DFT results

Sr5Pt2Ga5 in C2/m by r2SCAN → states at Fermi level with spin-orbit coupling 0.82 per eV per atom
AgMnUSe4 in Imma by r2SCAN → states at Fermi level with spin-orbit coupling 0.36 per eV per atom
tetragonal Hf-Zn-Ga compound Hf6ZnGa in No. 123 by r2SCAN → states at Fermi level with spin-orbit coupling 0.87 per eV per atom
tetragonal lanthanum platinum gallium phosphide La2Pt4GaP3 in No. 115 by r2SCAN → states at Fermi level with spin-orbit coupling 0.39 per eV per atom
trigonal Sc-Rh-Sn compound Sc2Rh3Sn in No. 164 by r2SCAN → states at Fermi level with spin-orbit coupling 0.72 per eV per atom
tetragonal ordered W0.5Mo0.5Pt2 in No. 123 by r2SCAN → states at Fermi level with spin-orbit coupling 0.61 per eV per atom
YAu4Al2 in Pnma by r2SCAN → states at Fermi level with spin-orbit coupling 0.39 per eV per atom
orthorhombic hafnium phosphide Hf3P2 in No. 62 by r2SCAN → states at Fermi level with spin-orbit coupling 0.42 per eV per atom, cohesive energy with spin-orbit coupling 6.23 eV/atom
orthorhombic Li-Ni-Pt compound LiNiPt2 in No. 65 by r2SCAN → states at Fermi level with spin-orbit coupling 0.57 per eV per atom, cohesive energy with spin-orbit coupling 4.48 eV/atom
Hf2ZrGaN in Cmcm by r2SCAN → states at Fermi level with spin-orbit coupling 0.49 per eV per atom
rhombohedral mercury manganese telluride HgMnTe2 in No. 160 by r2SCAN+rVV10 → states at Fermi level with spin-orbit coupling 0.39 per eV per atom
monoclinic Sr-Cu-Au compound Sr3CuAu3 in No. 12 by r2SCAN → states at Fermi level with spin-orbit coupling 0.56 per eV per atom
tetragonal lanthanum iridium copper germanide LaIrCuGe2 in No. 119 by r2SCAN → states at Fermi level with spin-orbit coupling 0.49 per eV per atom
tetragonal Ta-W-Rh compound Ta5W4Rh in No. 123 by r2SCAN → states at Fermi level with spin-orbit coupling 0.54 per eV per atom, cohesive energy with spin-orbit coupling 7.51 eV/atom
Cu2CdSnTe2Se2 in Fmm2 by r2SCAN+rVV10 → states at Fermi level with spin-orbit coupling 0.018 per eV per atom
monoclinic uranium chromium phosphide UCrP in No. 11 by r2SCAN → states at Fermi level with spin-orbit coupling 0.72 per eV per atom